DFT results

Calculations on MnP-type FeP in Pnma with DFT (r2SCAN) yield a ρ of 6.36 g/cm³, a formation energy with respect to competing phases of -74 meV atom⁻¹, an E_coh of 4.47 eV/atom and a DOS at EF of 0.10 per eV per atom. In experiments on FeP (Pnma), the density is 6.07 g/cm³ (MnP type, 298 K).
With DFT (PBEsol), we obtain for F4Gd3Se2 in I4/mmm, No. 139 a ρ of 7.606 g/cm³, a nearest-neighbor distance averaged over all atoms of 2.547 angstrom, a unit-cell edge length a of 3.947 angstrom, a unit-cell parameter c of 19.78 angstrom and a ⟨dNN⟩ (Se site, 9-fold coordination) of 3.049 angstrom.
With r²SCAN+rVV10, we obtain for Nb5O15Sr4 in C2/m, No. 12 a ρ of 5.49 g/cm³, a formation energy with respect to competing phases of -1 meV atom⁻¹, an E_coh of 6.69 eV/atom and a DOS at EF of 0.21 per eV per atom.
With DFT (r2SCAN), we obtain for La3CuAl3Ge2 in P-62m a ρ of 5.748 g/cm³, a nearest-neighbor distance averaged over all atoms of 2.850 angstrom, a unit-cell edge length a of 7.345 angstrom, a unit-cell parameter c of 4.367 angstrom and a ⟨dNN⟩ (Cu site, 9-fold coordination) of 2.798 angstrom.
With DFT (r2SCAN), we obtain for In4LaNi in Cmcm, No. 63 a ρ of 7.91 g/cm³, a formation energy with respect to competing phases of -21 meV atom⁻¹, an E_coh of 3.52 eV/atom and a DOS at EF of 0.37 per eV per atom.
Calculations on Pb3Se4 in Pbam, No. 55 with DFT (r2SCAN) yield a ρ of 7.263 g/cm³, a nearest-neighbor distance averaged over all atoms of 2.844 angstrom, a unit-cell edge length a of 8.284 angstrom, a cell parameter along the b axis of 12.16 angstrom, a unit-cell parameter c of 4.255 angstrom and a first-shell ⟨d⟩ at the Se site of 3.017 angstrom.
With r²SCAN+rVV10, we obtain for Se8TaZr3 in R-3m, No. 166 a ρ of 5.98 g/cm³, a formation energy with respect to competing phases of 37 meV atom⁻¹, an E_coh of 5.37 eV/atom and a DOS at EF of 0.34 per eV per atom.
Calculations on KZrS2 in R-3m with DFT (r2SCAN) yield a ρ of 3.59 g/cm³, a formation energy with respect to competing phases of 2 meV atom⁻¹, an E_coh of 4.87 eV/atom and a DOS at EF of 0.41 per eV per atom.
With r²SCAN+rVV10, we obtain for FeN6P3 in Pna21, No. 33 a ρ of 3.50 g/cm³, a formation energy with respect to competing phases of -17 meV atom⁻¹ and an E_coh of 4.86 eV/atom.
Calculations on bcc SF6 in Im-3m with rev-vdW-DF2 yield a ρ of 2.41 g/cm³ and a formation energy with respect to competing phases of 6 meV atom⁻¹. Experimentally, SF6 (phase not stated) has a density of 2.51 g/cm³ (solid).
With DFT (r2SCAN), we obtain for TcCo2In4 in P4/mmm a ρ of 8.96 g/cm³, a formation energy with respect to competing phases of 191 meV atom⁻¹, an E_coh of 3.50 eV/atom and a DOS at EF of 0.50 per eV per atom.
With DFT (r2SCAN), we obtain for ordered In0.5Ga0.5As0.5Sb0.5 in Cc, No. 9 a ρ of 5.553 g/cm³, a nearest-neighbor distance averaged over all atoms of 2.566 angstrom, a unit-cell edge length a of 8.671 angstrom, a cell parameter along the b axis of 8.670 angstrom, a unit-cell parameter c of 7.424 angstrom and an angle β between the conventional lattice vectors a and c of 125.2 deg.
With r²SCAN+U, we obtain for Al2InO6Ti in P1, No. 1 a ρ of 5.23 g/cm³ and a formation energy with respect to competing phases of 108 meV atom⁻¹.
Calculations on AgCsRbTaTe4 in P-1, No. 2 with r²SCAN+rVV10 yield a ρ of 5.50 g/cm³, a formation energy with respect to competing phases of 29 meV atom⁻¹ and an E_coh of 3.64 eV/atom.
With r²SCAN+rVV10, we obtain for Te-Ge-Si-Sb glass (29 at.% Ge, 24 at.% Si and 16 at.% Sb, balance Te) (remark: a learned potential made the glass) a mass density of 4.99 g/cm³.
Calculations on In2Pd2Sr in P4/nmm, No. 129 with DFT (r2SCAN) yield a ρ of 7.49 g/cm³.
With DFT (r2SCAN), we obtain for NaPd2 in Fd-3m, No. 227 a ρ of 7.37 g/cm³, an E_coh of 3.27 eV/atom and a DOS at EF of 0.505 per eV per atom.
Calculations on Pr4RuPt7 in R-3m with DFT (r2SCAN) yield a ρ of 14.40 g/cm³, a formation energy with respect to competing phases of 43 meV atom⁻¹ and a DOS at EF of 0.66 per eV per atom.
With DFT (r2SCAN), we obtain for Ta2FeB2 in P4/mbm a ρ of 12.96 g/cm³, a formation energy with respect to competing phases of -10 meV atom⁻¹, an E_coh of 7.31 eV/atom and a DOS at EF of 0.33 per eV per atom.
With DFT (r2SCAN), we obtain for Cu3GeS4 in I-42m, No. 121 a ρ of 4.52 g/cm³, a formation energy with respect to competing phases of -18 meV atom⁻¹, an E_coh of 3.84 eV/atom and a DOS at EF of 0.59 per eV per atom.
With DFT (r2SCAN), we obtain for glassy Co-Zr (18 at.% Zr, balance Co) (remark: a learned potential made the glass) a mass density of 8.361 g/cm³, an average atomic coordination of 12.43, a bond length (mean) of 2.630 angstrom and an E_form of -0.019 eV/atom.
Calculations on AuN3Ti4 in P63/mmc, No. 194 with DFT (r2SCAN) yield a ρ of 7.85 g/cm³, a formation energy with respect to competing phases of 23 meV atom⁻¹, an E_coh of 6.15 eV/atom and a DOS at EF of 0.34 per eV per atom.
Calculations on Al3S6Y in C2/c, No. 15 with r²SCAN+rVV10 yield a ρ of 2.98 g/cm³, a formation energy with respect to competing phases of 27 meV atom⁻¹ and an E_coh of 4.94 eV/atom.
Calculations on Ba3K2O13Re2Ta2 in Cmcm, No. 63 with DFT (r2SCAN) yield a ρ of 7.84 g/cm³, a formation energy with respect to competing phases of 50 meV atom⁻¹ and an E_coh of 6.10 eV/atom.